First-principles data

Ca2Pd4InGe3 in P-4m2 / DFT (r2SCAN) / lightness in the CIE L*a*b* color space 86 / a* (CIELAB colour) -5 / CIE 1976 b* coordinate 16 / chroma C* 16